Ba₂LaTaO₆ (P4/mmm, No. 123) | LDA | unit-cell volume (10 atoms): 160.1 Å³
Hf₂Ti₂Al₃ (P6/mmm, No. 191) | r2SCAN | cell volume (Z = 1): 123.0 Å³
BaCaAg₃ (Cmcm, No. 63) | PBEsol | unit cell volume (20 atoms): 545.6 Å³
Bi2I5Br (P1) | rVV10 | cell volume V: 334.7 Å³ | number of formula units Z: 1
V₆Hg₂N (P4/mmm, No. 123) | r2SCAN | volume of the conventional unit cell: 122.2 Å³ | number of atoms in the cell: 9
La₂NiCuZn₄ (Amm2, No. 38) | r2SCAN | cell volume V: 299.2 Å³ | number of atoms in the cell: 16
GdPdGe (P6̄2m, No. 189) | PBEsol | unit cell volume (9 atoms): 172.7 Å³
NdTbCu₂O₂Te₂ (P4mm, No. 99) | r2SCAN | volume of the conventional unit cell: 154.2 Å³ | number of atoms in the cell: 8
Sr₂HfZrO₆ (P4/mmm, No. 123) | PBEsol | conventional cell volume: 139.3 Å³ | number of formula units Z: 1
SrLaCuO₄ (I4mm, No. 107) | r2SCAN | volume of the conventional unit cell: 183.4 Å³ | number of atoms in the cell: 14
M'-yttrium orthotantalate (P2/c, No. 13) | HSE06 | unit cell volume: 147.1 Å³ | number of formula units Z: 2
MgSb2O6 (P-31m) | HSE06 | cell volume V: 105.2 Å³ | number of formula units Z: 1 | volume per atom: 11.69 Å³